formula	space group	theory	result
titanium monoselenide (TiSe)	No. 194	MACE-MPA-0 (machine-learned potential)	conventional cell volume 69.12 Å³; number of formula units Z 2
CdBi2O6	No. 162	r2SCAN	conventional cell volume (Z = 1) 127.9 Å³
CaCdF4	No. 141	r2SCAN	conventional cell volume 317.8 Å³; number of formula units Z 4
TaNiAl	No. 216	r2SCAN	conventional cell volume 188.6 Å³; number of formula units Z 4
RhNi4Al5	No. 123	PET-OMat-S (machine-learned potential)	conventional cell volume 123.5 Å³; number of atoms in the cell 10
yttrium lithium fluoride (LiYF4)	No. 88	PBEsol	conventional cell volume (Z = 4) 283.6 Å³
SrCaMg2Hg4Al4	No. 12	PBEsol	conventional cell volume 530.9 Å³; number of formula units Z 2
Ag3Cu2PuO6	No. 12	r2SCAN+U	conventional cell volume (Z = 2) 329.8 Å³